We ran rSCAN on KNa2Sb [Fm-3m] and found that its unit cell volume is 461.8 Å³, its number of atoms in the cell is 16 and its volume per atom is 28.86 Å³.

When α-CaH2 is calculated with optB86b-vdW, the unit cell volume (12 atoms) is 139.2 Å³.

When N6Ni6Pt12Ti13 [Pm-3m] is calculated with r2SCAN, the unit cell volume (37 atoms) is 483.2 Å³.

We ran r2SCAN on L21 FeGaNi2 and found that its unit cell volume (Z = 4) is 185.9 Å³ and its volume per atom is 11.62 Å³.

When O15Zr8 [P1] is calculated with r2SCAN, the unit cell volume (Z = 1) is 281.1 Å³.

When In6PdRh5 [Cmmm] is calculated with r2SCAN, the unit cell volume (24 atoms) is 398.9 Å³.

When CuH10As4O16 [P-1] is calculated with r2SCAN+U+rVV10, the unit cell volume (31 atoms) is 308.1 Å³.

We ran r2SCAN+rVV10 on Ta3Ru8Al3Sn2 [Pm-3m] and found that its unit cell volume (Z = 1) is 237.0 Å³ and its volume per atom is 14.81 Å³.